Simulation summary

Crystal	Symmetry	Method	Result
TiCrC	R3m	WC	conventional cell volume (hexagonal axes) 99.90 Å³; number of atoms in the cell 9
SrW5Si3	Pmm2	r²SCAN	conventional cell volume 1284 Å³; number of formula units Z 8